| formula | space group | functional | remark | result |
|---|---|---|---|---|
| trigonal Pt1 S1 Se1 | P3m1 | HSE06+SOC | - | relaxation-time-normalized electrical conductivity of the undoped crystal parallel to the a axis at 300 K 2.9e-05 ×10¹⁸ per Ω m s; relaxation-time-normalized electrical conductivity of the undoped crystal parallel to the a axis at 600 K 0.028 ×10¹⁸ per Ω m s; relaxation-time-normalized electrical conductivity of the undoped crystal parallel to the a axis at 900 K 0.40 ×10¹⁸ per Ω m s; undoped electrical conductivity over relaxation time along the c axis at 300 K 4.8e-05 ×10¹⁸ per Ω m s; undoped electrical conductivity over relaxation time along the c axis at 600 K 0.040 ×10¹⁸ per Ω m s; undoped electrical conductivity over relaxation time along the c axis at 900 K 0.51 ×10¹⁸ per Ω m s |
| monoclinic As4 Hf1 Ni3 Pd1 Zr2 | Pm | r2SCAN+SOC | The undoped crystal's own electrons and holes change the coefficient by 10 μV/K or more up to 10²¹ per cm³ at 300 K, up to 10²¹ at 600 K and up to 10²¹ at 900 K, and the second set's often at heavier doping and lower temperature too. Those values, of which some even have their sign reversed, hang on the overlap, and on giving electrons and holes the same relaxation time. r2SCAN can close a real gap. HSE06 gives these bands no gap | undoped electrical conductivity over relaxation time at 300 K 22 ×10¹⁸ per Ω m s; undoped electrical conductivity over relaxation time at 600 K 24 ×10¹⁸ per Ω m s; undoped electrical conductivity over relaxation time at 900 K 27 ×10¹⁸ per Ω m s |
| AgIO4 | I41/a | r2SCAN+SOC | The undoped crystal's own electrons and holes change the coefficient by 10 μV/K or more up to 10¹⁸ per cm³ at 300 K, up to 10²⁰ at 600 K and up to 10²¹ at 900 K, and the second set's often at heavier doping and lower temperature too. Those values, of which some even have their sign reversed, hang on the gap, and on giving electrons and holes the same relaxation time. r2SCAN usually makes a gap too narrow. HSE06 gives these bands a gap of 1.62 eV; The holes are so heavy that they may hop rather than move in bands, which the calculation assumes | undoped electrical conductivity over relaxation time at 300 K 0.0023 ×10¹⁸ per Ω m s; undoped electrical conductivity over relaxation time at 600 K 0.30 ×10¹⁸ per Ω m s; undoped electrical conductivity over relaxation time at 900 K 1.8 ×10¹⁸ per Ω m s |
| triclinic As1 S2 Te1 | P1 | r2SCAN+SOC | The undoped crystal's own electrons and holes change the coefficient by 10 μV/K or more up to 10¹⁸ per cm³ at 900 K, and the second set's often at heavier doping and lower temperature too. Those values hang on the gap, and on giving electrons and holes the same relaxation time. r2SCAN usually makes a gap too narrow. HSE06 gives these bands a gap of 1.45 eV | undoped electrical conductivity over relaxation time at 600 K 0.00044 ×10¹⁸ per Ω m s; undoped electrical conductivity over relaxation time at 900 K 0.022 ×10¹⁸ per Ω m s |
| rhombohedral In1 Te1 | R-3m | r2SCAN+SOC | The undoped crystal's own electrons and holes change the coefficient by 10 μV/K or more up to 10¹⁸ per cm³ at 600 K and up to 10¹⁹ at 900 K, and the second set's often at heavier doping and lower temperature too. Those values hang on the gap, and on giving electrons and holes the same relaxation time. r2SCAN usually makes a gap too narrow. HSE06 gives these bands a gap of 0.84 eV | relaxation-time-normalized electrical conductivity of the undoped crystal parallel to the a axis at 300 K 2.7e-05 ×10¹⁸ per Ω m s; relaxation-time-normalized electrical conductivity of the undoped crystal parallel to the a axis at 600 K 0.016 ×10¹⁸ per Ω m s; relaxation-time-normalized electrical conductivity of the undoped crystal parallel to the a axis at 900 K 0.17 ×10¹⁸ per Ω m s; undoped electrical conductivity over relaxation time along the c axis at 300 K 8.8e-05 ×10¹⁸ per Ω m s; undoped electrical conductivity over relaxation time along the c axis at 600 K 0.044 ×10¹⁸ per Ω m s; undoped electrical conductivity over relaxation time along the c axis at 900 K 0.44 ×10¹⁸ per Ω m s |
| Ca3SiO | Imma | r2SCAN+SOC | The undoped crystal's own electrons and holes change the coefficient by 10 μV/K or more up to 10¹⁸ per cm³ at 600 K and up to 10¹⁹ at 900 K, and the second set's often at heavier doping and lower temperature too. Those values hang on the gap, and on giving electrons and holes the same relaxation time. r2SCAN usually makes a gap too narrow. HSE06 gives these bands a gap of 0.58 eV | relaxation-time-normalized electrical conductivity of the undoped crystal parallel to the a axis at 300 K 0.0047 ×10¹⁸ per Ω m s; relaxation-time-normalized electrical conductivity of the undoped crystal parallel to the a axis at 600 K 0.26 ×10¹⁸ per Ω m s; relaxation-time-normalized electrical conductivity of the undoped crystal parallel to the a axis at 900 K 1.3 ×10¹⁸ per Ω m s; intrinsic b-axis conductivity normalised by the relaxation time τ at 300 K 0.0051 ×10¹⁸ per Ω m s; intrinsic b-axis conductivity normalised by the relaxation time τ at 600 K 0.28 ×10¹⁸ per Ω m s; intrinsic b-axis conductivity normalised by the relaxation time τ at 900 K 1.3 ×10¹⁸ per Ω m s |
| monoclinic N6 Ta3 Y1 | P21/m | r2SCAN+SOC | The undoped crystal's own electrons and holes change the coefficient by 10 μV/K or more up to 10¹⁹ per cm³ at 900 K, and the second set's often at heavier doping and lower temperature too. Those values hang on the gap, and on giving electrons and holes the same relaxation time. r2SCAN usually makes a gap too narrow. HSE06 gives these bands a gap of 1.29 eV | intrinsic σ/τ along the most conductive axis at 600 K 0.0032 ×10¹⁸ per Ω m s; intrinsic σ/τ along the most conductive axis at 900 K 0.082 ×10¹⁸ per Ω m s; relaxation-time-normalized conductivity at 600 K (undoped, second-highest principal value) 0.0025 ×10¹⁸ per Ω m s; relaxation-time-normalized conductivity at 900 K (undoped, second-highest principal value) 0.061 ×10¹⁸ per Ω m s; undoped conductivity-to-relaxation-time ratio in the third most conductive principal direction at 600 K 0.0010 ×10¹⁸ per Ω m s; undoped conductivity-to-relaxation-time ratio in the third most conductive principal direction at 900 K 0.025 ×10¹⁸ per Ω m s |
| AgCuGeSe3 | Cc | r2SCAN+SOC | The undoped crystal's own electrons and holes change the coefficient by 10 μV/K or more up to 10¹⁹ per cm³ at 300 K, up to 10²⁰ at 600 K and up to 10²⁰ at 900 K, and the second set's often at heavier doping and lower temperature too. Those values, of which some even have their sign reversed, hang on the gap, and on giving electrons and holes the same relaxation time. r2SCAN usually makes a gap too narrow. HSE06 gives these bands a gap of 0.41 eV | undoped conductivity-to-relaxation-time ratio in the third most conductive principal direction at 300 K 0.27 ×10¹⁸ per Ω m s; undoped conductivity-to-relaxation-time ratio in the third most conductive principal direction at 600 K 1.3 ×10¹⁸ per Ω m s; undoped conductivity-to-relaxation-time ratio in the third most conductive principal direction at 900 K 2.5 ×10¹⁸ per Ω m s |
| tetragonal Ag2 Mg1 Se4 Sn1 | I-42m | HSE06+SOC | - | undoped electrical conductivity over relaxation time at 600 K 0.00028 ×10¹⁸ per Ω m s; undoped electrical conductivity over relaxation time at 900 K 0.013 ×10¹⁸ per Ω m s |
| monoclinic As1 P3 Si2 Zn2 | C2 | r2SCAN+SOC | - | undoped electrical conductivity over relaxation time at 900 K 0.00096 ×10¹⁸ per Ω m s |